formula & space group & case & functional & result \\
\hline
rhombohedral RuSr₄O₆ & R-3c & - & PBEsol+DMFT at 600 K, paramagnetic & largest instantaneous local moment along one axis by DMFT 2.07 μB; paramagnet's largest lasting local moment along one axis by DMFT 1.71 μB; gap of the paramagnet by DMFT 0.6 eV \\
cubic TcBaO₃ & Pm-3m & double counting: fixed, bands: r2scan, kelvin: 600 & r2SCAN+DMFT at 600 K with a fixed double counting, paramagnetic & largest instantaneous local moment along one axis by DMFT 2.53 μB \\